Calculated properties

HISS+SOC gives InSiGe2C3N [Pm, No. 6] a theoretical smallest direct gap of 4.215 eV, a hole mass (harmonic mean over directions) of 0.503 m_e, a shear modulus (Hill average) of 145.7 GPa, a Young's modulus (Hill average) of 353.0 GPa, a Poisson's ratio (Hill average) of 0.212 and a Vickers hardness (empirical estimate) of 21.99 GPa.